DFT results

r2SCAN run on CsLiZrF₆ (P312, No. 149) finished: unit-cell volume = 167.7 Å³, number of atoms in the cell = 9
PBEsol run on La2Y2PtCu3 (Pmm2) finished: cell volume V = 180.6 Å³, number of atoms in the cell = 8
HSE06 run on Ag2CuAl3 (P-3m1) finished: unit cell volume (6 atoms) = 93.84 Å³
r2SCAN run on Fe₉ZnAl₁₇ (I4mm, No. 107) finished: conventional cell volume = 684.7 Å³, number of atoms in the cell = 54